DFT results

Task: estimate the DFT-r2SCAN result for ZnPd6Zr [P4/mmm].
Answer: interband contribution to ε_2 at 3 eV 16 and interband contribution to ε_2 at 5 eV 7.4

Task: estimate the DFT-r2SCAN result for CuLaGeN [P4/nmm].
Answer: interband contribution to ε_2 at 0.5 eV 6.1, interband contribution to ε_2 at 0.75 eV 17, interband contribution to ε_2 at 1 eV 6.5, interband contribution to ε_2 at 1.25 eV 4.8, interband contribution to ε_2 at 1.5 eV 8.2 and interband contribution to ε_2 at 2 eV 7.9

Q: What does DFT-r2SCAN give for BeIr2Gd2 [Immm]?
A: The interband contribution to ε_2 at 0.5 eV is 39, the interband contribution to ε_2 at 0.75 eV is 36, the interband contribution to ε_2 at 1 eV is 30, the interband contribution to ε_2 at 1.25 eV is 21, the interband contribution to ε_2 at 1.5 eV is 18 and the interband contribution to ε_2 at 2 eV is 13.

Q: What does DFT-r2SCAN give for SnAg2SrSi [I4mm]?
A: The interband contribution to ε_2 at 3 eV is 13 and the interband contribution to ε_2 at 5 eV is 6.4.

Task: estimate the DFT-r2SCAN result for Mg54Ag17 [Immm].
Answer: interband contribution to ε_2 at 0.5 eV 126, interband contribution to ε_2 at 0.75 eV 105, interband contribution to ε_2 at 1 eV 87, interband contribution to ε_2 at 1.25 eV 55, interband contribution to ε_2 at 1.5 eV 33 and interband contribution to ε_2 at 2 eV 17

Q: What does DFT-r2SCAN give for Ta2MoAu [P4/mmm]?
A: The interband contribution to ε_2 at 3 eV is 22 and the interband contribution to ε_2 at 5 eV is 15.

Task: estimate the DFT-r2SCAN result for Ir4Ca3Ge4 [I-43m].
Answer: interband contribution to ε_2 at 3 eV 8.8 and interband contribution to ε_2 at 5 eV 8.5

Q: What does DFT-r2SCAN give for Al6Ga2Cu [Immm]?
A: The interband contribution to ε_2 at 0.5 eV is 31, the interband contribution to ε_2 at 0.75 eV is 20, the interband contribution to ε_2 at 1 eV is 12, the interband contribution to ε_2 at 1.25 eV is 15, the interband contribution to ε_2 at 1.5 eV is 25 and the interband contribution to ε_2 at 2 eV is 38.

Task: estimate the DFT-r2SCAN result for LaSi3 [Cmcm].
Answer: interband contribution to ε_2 at 0.5 eV 59, interband contribution to ε_2 at 0.75 eV 37, interband contribution to ε_2 at 1 eV 34, interband contribution to ε_2 at 1.25 eV 25, interband contribution to ε_2 at 1.5 eV 21 and interband contribution to ε_2 at 2 eV 16

Q: What does DFT-r2SCAN give for In2Rh5As [Pbam]?
A: The interband contribution to ε_2 at 3 eV is 11 and the interband contribution to ε_2 at 5 eV is 7.9.

Q: What does DFT-r2SCAN give for ZnAu2Mg5 [Pbam]?
A: The interband contribution to ε_2 at 3 eV is 6.0 and the interband contribution to ε_2 at 5 eV is 2.5.

Q: What does DFT-r2SCAN give for La2MgCu3Zn4 [P-4m2]?
A: The interband contribution to ε_2 at 0.5 eV is 112, the interband contribution to ε_2 at 0.75 eV is 54, the interband contribution to ε_2 at 1 eV is 31, the interband contribution to ε_2 at 1.25 eV is 20, the interband contribution to ε_2 at 1.5 eV is 14 and the interband contribution to ε_2 at 2 eV is 12.

Q: What does DFT-r2SCAN give for AlLaCa2 [P4mm]?
A: The interband contribution to ε_2 at 3 eV is 5.1 and the interband contribution to ε_2 at 5 eV is 3.5.

Task: estimate the DFT-r2SCAN result for Al5Ag3Y2 [Ibam].
Answer: interband contribution to ε_2 at 3 eV 15 and interband contribution to ε_2 at 5 eV 6.3

Q: What does DFT-r2SCAN give for SnTi4C2Te [P-6m2]?
A: The interband contribution to ε_2 at 3 eV is 13 and the interband contribution to ε_2 at 5 eV is 14.

Task: estimate the DFT-r2SCAN result for Ag5Sb [C2/m].
Answer: interband contribution to ε_2 at 0.5 eV 29, interband contribution to ε_2 at 0.75 eV 38, interband contribution to ε_2 at 1 eV 48, interband contribution to ε_2 at 1.25 eV 33, interband contribution to ε_2 at 1.5 eV 28 and interband contribution to ε_2 at 2 eV 19